Simulation summary

Rh2O3(II)-type indium(III) oxide, mobile electrons by HSE06 + spin-orbit coupling → 900 K Seebeck coefficient when doped to 1e+18 carriers per cubic centimeter -429 uV/K, 900 K Seebeck coefficient when doped to 1e+19 carriers per cubic centimeter -236 uV/K, 900 K Seebeck coefficient when doped to 1e+20 carriers per cubic centimeter -84 uV/K